Calculated properties

With PBEsol+DMFT, we obtain for the (100) face of TiCo (space group #62) (5.2 Å thin film) an electronic heat capacity coefficient of 2.718 mJ/(mol K²).
Calculations on TaMoSi2C4 (space group #156) (P3m1-ordered, unlike-pair fraction 40%) with PBEsol+DMFT yield an electronic heat capacity coefficient of 9.040 mJ/(mol K²).
Calculations on Ta2Co (space group #140) with PBEsol+DMFT yield an electronic heat capacity coefficient of 5.874 mJ/(mol K²).
Calculations on Ca2AuZnN (space group #11) with DFT (r2SCAN) yield an energy above hull (E_hull) of 53 meV/atom, a cohesive energy of 3.52 eV atom⁻¹, an electronic DOS g(E_F) of 0.35 per eV per atom, a band-structure Sommerfeld coefficient γ_band of 4.10 mJ/(mol K²), a crystallographic density D_x of 6.16 g/cc and an E_form (SOC) of -0.750 eV atom⁻¹.